DFT results

compound, symmetry, system, theory, static permittivity entered in the AMSET transport calculation, effective polar optical phonon energy [meV]
AgBI4, #82, "temperature: 300, bands: hse06, carriers: holes, doping: 19", phonons at Γ and the response to a field (r2SCAN+rVV10), 5.6, 11
NaCuO2 (sodium copper oxide), #12, -, phonons at Γ and the response to a field (r2SCAN), 8.0, 48
Zn3Al2Te6 (zinc aluminum telluride), #146, -, phonons at Γ and the response to a field (r2SCAN+rVV10), 9.9, 25
ZnBe4S5 (zinc beryllium sulfide), #44, "temperature: 300, bands: hse06, carriers: holes, doping: 19", phonons at Γ and the response to a field (r2SCAN), 7.5, 62